Simulation summary

| formula | space group | system | theory | remark | result | experiment |
|---|---|---|---|---|---|---|
| ramsdellite titanium(IV) oxide | - | - | DFT (r2SCAN) | - | Fröhlich α (electrons) 3.30; conduction-band polaron binding energy 302 meV; polaron-renormalized electron effective mass 6.2 mₑ; Frohlich coupling strength for holes 3.05; E_bind of the hole polaron 282 meV; average energy of the polar longitudinal-optic modes 88 meV | - |
| Ca₃RhBi₂ intermetallic | Pnma | - | r²SCAN+rVV10 | - | ρλ along the worst axis 328 ×10⁻¹⁶ Ω m² | - |
| Fe2VAl | Fm-3m | (111) surface, ending in half a plane of Fe over V and, on the other side, ending in half a plane of Fe over Al | DFT (r2SCAN) | - | average surface energy 3.89 J/m2; average of the principal surface stresses (mean of both faces, tension positive) 2.1 N/m | - |
| C₉H₁₀N₄O₃ | P1̄ | - | r²SCAN+rVV10 | - | ⟨q_Bader⟩(C) 0.40 e; ⟨q_Bader⟩(H) 0.31 e; ⟨q_Bader⟩(O) -0.92 e; ⟨q_Bader⟩(N) -0.99 e | - |
| CsGaS₂-mC16 | - | - | hybrid DFT (HSE06) | - | calculated bandgap energy 4.4 eV | - |
| film of Fd3̄m TiW(100) [bcc (100)] on P6₃mc AlN(101̄0) | - | - | r²SCAN+rVV10 with HSE06 band edges | this method failed a lab check: a barrier's change between two metals on one substrate | φBn 2.01 eV; φBp 3.63 eV | - |
| Sr3Mg4Ag4 | Immm | - | DFT (r2SCAN) | - | real permittivity ε′ at 633 nm -12; imaginary part of the dielectric function at 633 nm 8.1 | - |
| δ-FeAl₃Si₂ | Pbcn | In as a dilute alloying solute | DFT (r2SCAN) | it replaces Al; with a chemical potential of -0.04 eV for the replaced atom | solution energy E_sol (elemental solute reference) 1.02 eV | - |
| amorphous InGeTe (atomic ratio In:Ge:Te = 17:40:43) | - | - | r²SCAN+rVV10 | a learned potential made the glass | material density 5.750 g/cm3; tensile modulus 36.696 GPa; average atomic coordination 3.380; avg. bond length 2.752 Å; energy of formation -0.035 eV/atom | - |
| lithium promethium holmium telluride (Li₃PmHo₂Te₆) | C2/m | - | r²SCAN+rVV10 shifted to the HSE06 gap | 4f levels left out | calculated absorption threshold measured from the band-gap energy 1.25 eV; E_onset (direct absorption, α = 10/μm) 2.82 eV; α_dir(589 nm) 0.00 per μm; ideal solar cell efficiency for a 0.5 μm thick absorber with direct absorption only 4.7 % | - |
| SrO | Pm-3m | at 5 GPa | DFT (LDA) | - | calculated smallest direct gap 2.615 eV | SrO (NaCl type, Fm-3m) at ambient pressure: smallest direct gap 5.79 eV (single crystal, 2 K, direct gap at X point) |
| Rb₂USCl₅ | I4mm | - | r²SCAN+U | - | nearest-neighbour U–S distance 2.40 Å; nearest-neighbour U–Cl distance 2.60 Å; nearest-neighbour Rb–Cl distance 3.66 Å | - |
| lithium copper palladium chloride (LiCuPdCl₆) | P4₂nm | - | r²SCAN shifted to the HSE06 gap | - | calculated absorption threshold measured from the band-gap energy 0.03 eV; E_onset (direct absorption, α = 10/μm) 1.79 eV; α_dir(589 nm) 34 per μm; ideal solar cell efficiency for a 0.5 μm thick absorber with direct absorption only 30.2 % | - |
| barium scandium titanium oxide (Ba₃ScTi₂O₉) | P3̄m1 | - | DFT (r2SCAN) | - | electric field gradient Vzz at Sc -0.36 ×10²¹ V/m²; (Vxx − Vyy)/Vzz at the Sc site 0.00; Sc NQCC (absolute value) 1.93 MHz; frequency of the uppermost Sc NQR line 0.414 MHz; electric field gradient Vzz at Ti 0.34 ×10²¹ V/m²; (Vxx − Vyy)/Vzz at the Ti site 0.00 | - |
| lanthanum neptunium oxide (LaNp₄O₁₂) | P1̄ | - | r²SCAN+U | - | average QTAIM atomic volume of La 17.5 Å3; average QTAIM atomic volume of Np 15.9 Å3; average QTAIM atomic volume of O 16.5 Å3 | - |
| cesium copper sulfide (CsCuS₆) | P1̄ | - | r²SCAN+rVV10 | - | ΔHf -0.4 eV/atom | - |
| MnFe₄Pd₂Ni intermetallic | P4/mmm | - | DFT-PBEsol | doubtful: two programs disagree under PBEsol | imaginary refractive index (589 nm) 4.176; imaginary refractive index (193 nm) 1.914 | - |
| RaSnCl6 | R-3 | - | hybrid DFT (HSE06) | - | elastic stiffness coefficient c33 60.20 GPa; elastic stiffness coefficient c44 12.59 GPa; Poisson's ratio (Hill) 0.303; vL (polycrystal) 2.543 km/s; polycrystalline shear wave velocity 1.353 km/s; elastic Debye temperature θD 147.8 K | - |
| copper arsenide (Cu₈As) | I4/mmm | - | DFT (r2SCAN) | - | ΔHf 0.0 eV/atom | - |
| WRh₂Pd intermetallic | Pmmn | - | DFT (r2SCAN) | - | density of states at the Fermi level with spin-orbit coupling 0.65 per eV per atom | - |
| Mo3Te2Se4 | P3m1 | - | r²SCAN+rVV10 | - | hydrostatic pressure coefficient of the energy gap 21.8 meV/GPa; calculated hydrostatic deformation potential of the gap (dE_g/dlnV) -0.73 eV; calculated dE_g^dir/d ln V -2.01 eV; bulk modulus B 33.3 GPa | - |
| thulium zinc germanide (Tm₄Zn₅Ge₆) | Cmc2₁ | - | DFT (r2SCAN) | - | nearest-neighbour Zn–Ge distance 2.48 Å; minimum Ge–Ge interatomic distance 2.49 Å; nearest-neighbour Tm–Ge distance 2.85 Å | - |
| Pb3S2Se | P21/m | (010) surface, 8.4 Å film | TASK | - | surface ionization potential 4.6 eV | - |
| C10H4Cl6N2 | C2/c | - | r²SCAN+rVV10 | - | m*_DOS (electrons) 9.1 mₑ; conduction band effective density of states Nc at 300 K 6.8e+20 per cm³; spacing of the two lowest CBs 0.00 eV; mh* 2.5 mₑ; hole density-of-states effective mass 4.7 mₑ; effective density of states for holes at T = 300 K 2.5e+20 per cm³ | - |
| BaSc₂Si₃O₁₀ | P2₁/m | p-type conduction | r²SCAN + SOC | The holes are so heavy that they may hop rather than move in bands, which the calculation assumes | maximum S²σ/τ at 300 K 6.6 ×10¹⁰ W/(m K² s); maximum S²σ/τ at 600 K 8.1 ×10¹⁰ W/(m K² s); maximum S²σ/τ at 900 K 8.2 ×10¹⁰ W/(m K² s) | - |
| ordered Mg₀.₂Zn₀.₈Te | I4̄m2 | - | hybrid DFT (HSE06) | - | lowest zone-center optical phonon frequency (negative if imaginary) 38.54 1/cm | - |
| manganese nickel arsenide (MnNi₂As) | P4/mmm | - | vdW-DF | - | near-Fermi-level density of states (DOS, window half-width ≈ 0.4 eV) 0.624 states/eV per atom; maximum atom-resolved spin moment 3.048 Bohr magnetons | - |
| C₁₃H₁₀CrO₅ | P1̄ | - | r²SCAN+rVV10 | - | 3d-projected electron count per Cr site in the occupied bands 5.2; centre of gravity of the occupied Cr 3d states with respect to the top of the valence band -1.38 eV; 1s-projected electron count per H site in the occupied bands 0.6; centre of gravity of the occupied H 1s states with respect to the top of the valence band -6.13 eV; 2p-projected electron count per C site in the occupied bands 2.6; centre of gravity of the occupied C 2p states with respect to the top of the valence band -5.50 eV | - |
| sodium lithium iridium oxide (Na₂LiIrO₄) | P2/m | - | DFT (r2SCAN) | - | effective mass of electrons 8.90 mₑ | - |
| lithium hafnium molybdenum oxide (Li₂HfMoO₆) | R3 | - | r²SCANh | - | V/N 11 Å³ per atom | - |
| GeAsP | P1 | - | hybrid DFT (HSE06) | - | calculated bandgap energy 0.7 eV | - |
| praseodymium nickel germanide (PrNiGe₃) | Cmmm | - | DFT (r2SCAN) | - | electric field gradient Vzz at Ni -4.11 ×10²¹ V/m²; (Vxx − Vyy)/Vzz at the Ni site 0.06; Ni NQCC (absolute value) 16.1 MHz; frequency of the uppermost Ni NQR line 8.06 MHz | - |